Simulation summary

r²SCAN+rVV10 run on magnesium mercury sulfide (Mg2HgS3) (space group Cmc21, orthorhombic) finished: cell volume V = 562.8 Å³, number of formula units Z = 4
DFT (r2SCAN) run on Ag2BiO3 (space group Pnn2) finished: cell volume V (24 atoms) = 365.3 Å³
DFT (r2SCAN) run on cesium copper magnesium telluride (CsCuMgTe2) (space group I-4m2, tetragonal) finished: cell volume V = 318.0 Å³, number of formula units Z = 2
SevenNet-l3i5 (machine-learned potential) run on Mo4WAl intermetallic (space group C2/m, monoclinic) finished: cell volume V = 189.7 Å³, number of formula units Z = 2
BEEF-vdW run on CdTa2O6 (space group P42/mnm) finished: cell volume V = 232.1 Å³, number of formula units Z = 2
r²SCAN+rVV10 run on sodium plumbite (space group Pbcn, orthorhombic) finished: cell volume V (40 atoms) = 673.6 Å³, volume per atom = 16.84 Å³
DFT (r2SCAN) run on Hf3Co2In3 intermetallic (space group P-62m, hexagonal) finished: cell volume V = 148.5 Å³, number of formula units Z = 1
r²SCAN+rVV10 run on InAlSb2 (space group Pmc21) finished: cell volume V = 253.9 Å³, number of atoms in the cell = 8, volume per atom = 31.74 Å³
DFT (r2SCAN) run on calcium aluminum vanadium oxide (Ca2AlVO6) (space group Fm-3m, cubic) finished: cell volume V = 414.2 Å³, number of formula units Z = 4
DFT (r2SCAN) run on MgPb7Se7S (space group Cm, monoclinic) finished: cell volume V (32 atoms) = 898.6 Å³
r²SCAN+U run on sigma-nickel pyrophosphate finished: cell volume V = 228.8 Å³, number of formula units Z = 2
DFT (PBE) run on anti-CdI2-type tantalum hemicarbide finished: cell volume V (3 atoms) = 41.88 Å³
DFT (r2SCAN) run on ordered Cd0.5Zn0.5Se0.75Te0.25 (space group C2, monoclinic) finished: cell volume V = 432.8 Å³, number of atoms in the cell = 16
DFT-LDA run on cinnabar (mercury sulfide) finished: cell volume V = 131.8 Å³, number of formula units Z = 3
hybrid DFT (HSE06) run on LiBe4In4Al5Si6N20 (space group Pc, monoclinic) finished: cell volume V = 815.2 Å³, number of formula units Z = 2, volume per atom = 10.19 Å³
r²SCAN+U run on CaLaFeWO6 (space group P1) finished: cell volume V (20 atoms) = 249.8 Å³
DFT (PBEsol) run on hafnium palladium silicide (HfPdSi) (space group Pnma, orthorhombic) finished: cell volume V = 188.8 Å³, number of atoms in the cell = 12
r²SCAN+D3(BJ) run on AsSb5 (space group Cm, monoclinic) finished: cell volume V (Z = 2) = 379.0 Å³
WC run on YLuNb2O8 (space group I-4) finished: cell volume V = 286.6 Å³, number of atoms in the cell = 24
BEEF-vdW run on cesium thallium zirconium fluoride (CsTlZrF6) (space group P312, trigonal) finished: cell volume V = 224.5 Å³, number of atoms in the cell = 9, volume per atom = 24.94 Å³
DFT (r2SCAN) run on Ga6PN3Sb2 (space group Cm, monoclinic) finished: cell volume V = 454.6 Å³, number of formula units Z = 2, volume per atom = 18.94 Å³
r²SCAN+U run on Mn7SiO12 (space group I41/acd) finished: cell volume V (Z = 8) = 1682 Å³
DFT (r2SCAN) run on Hf4MoIr3 (space group Fmmm) finished: cell volume V (Z = 4) = 554.5 Å³, volume per atom = 17.33 Å³
DFT (PBE) run on indium gallium aluminum phosphide (In2GaAl3P6) (space group P31m, trigonal) finished: cell volume V = 270.6 Å³, number of formula units Z = 1
r²SCAN+rVV10 run on PbZrO4 (space group P2/c) finished: cell volume V = 156.0 Å³, number of formula units Z = 2
MACE-MPA-0 (machine-learned potential) run on EuPdCdHg intermetallic (space group F-43m, cubic) finished: cell volume V = 377.7 Å³, number of atoms in the cell = 16
MACE-MPA-0 (machine-learned potential) run on lanthanum zirconium titanium germanide (La2ZrTiGe2) (space group P-4m2, tetragonal) finished: cell volume V = 145.6 Å³, number of formula units Z = 1
PET-OMat-S (machine-learned potential) run on Mg2Al5In (space group C222) finished: cell volume V = 305.4 Å³, number of formula units Z = 2
MACE-MPA-0 (machine-learned potential) run on Al4N2PAs (space group Cm, monoclinic) finished: cell volume V (Z = 2) = 249.1 Å³
r²SCAN+rVV10 run on copper hydroxyfluoride (space group P21/c, monoclinic) finished: cell volume V = 154.1 Å³, number of formula units Z = 4
DFT (r2SCAN) run on lanthanum oxide (space group Pnma, orthorhombic) finished: cell volume V = 318.4 Å³, number of atoms in the cell = 20
DFT (r2SCAN) run on PdAuNiSn2 (space group P3m1) finished: cell volume V = 182.0 Å³, number of atoms in the cell = 10, volume per atom = 18.20 Å³